With r2SCAN, we obtain for Ba$_3$Fe$_4$Ni$_2$As$_6$ [C2/m, monoclinic] a volume of the conventional unit cell (Z = 2) of 625.2 Å³.

With MACE-MPA-0 (machine-learned potential), we obtain for TaNbN$_2$ [Amm2, orthorhombic] a conventional cell volume of 260.3 Å³ and a number of formula units Z of 6.